Within r2SCAN+rVV10 with HSE06 band edges, cubic InAs (110)/cubic BaZrO₃ (100), coincidence cell 3 is found to have a valence offset (film less substrate) of 2.07 eV and a conduction offset (film less substrate) of -2.32 eV.
Within r2SCAN+rVV10 with HSE06 band edges, F-43m ZnSe(110) on Pnma YScO3(100), fit 2 is found to have a valence offset (film less substrate) of 2.06 eV and a conduction offset (film less substrate) of -1.90 eV.
orthorhombic Ca₂SiO₄ (010)/tetragonal CuGaS₂ (101) was studied in r2SCAN+rVV10 with HSE06 band edges, where its valence offset (film less substrate) equals -2.92 eV and its conduction offset (film less substrate) equals 0.829 eV.
trigonal ZrS₂ (0001)/hexagonal MoSe₂ (0001), coincidence cell 2 was studied in r2SCAN+rVV10 with HSE06 band edges, where its valence offset (film less substrate) equals -1.31 eV and its conduction offset (film less substrate) equals -1.04 eV.